First-principles data

CoTiTaO6 in P4_2nm by r2SCAN+U → electron density of states mass 1.0 m_e, effective density of conduction states at 300 K 2.6e+19 per cm³, distance to the next conduction band 0.43 eV, hole mass 2.0 m_e, hole density of states mass 2.1 m_e, effective density of valence states at 300 K 7.5e+19 per cm³
CrPaCl6 in C2/m by r2SCAN+U+rVV10 → mean electron effective mass 3.00 electron masses
Er3Si3O10F in P2_1/c by HSE06 (remark: 4f levels left out) → calculated least direct gap 7.05 eV
Rb2TeF7 in C2/c by r2SCAN → mean electron effective mass 14.00 electron masses